| Crystal | Symmetry | Theory | Unit cell volume (hexagonal axes) [Å³] | Number of formula units Z | Volume per atom [Å³] |
|---|---|---|---|---|---|
| bismuth(III) telluride | R3̄m | rev-vdW-DF2 | 540.4 | 3 | 36.03 |